Ba3Pt on amorphous SiO2 was studied in r2SCAN meta-GGA (remark: a learned potential made the glass), where its effective work function (EWF) equals 2.69 eV and its electrode work function (WF) after interface cleavage equals 2.30 eV.
a-Al2O3 with a crystalline HfWC2 overlayer, interfacial oxygen 4.5 nm⁻² was studied in r2SCAN meta-GGA (remark: a learned potential made the glass; this method failed its lab check), where its effective work function (EWF) equals 3.963 eV.